Simulation summary

Cs4B6Bi3Sb8 (F23), temperature: 300
functional: Boltzmann equation in r2SCAN
mean width of the phonons, as a share of their frequency, in r2SCAN at 300 K: 3.9 %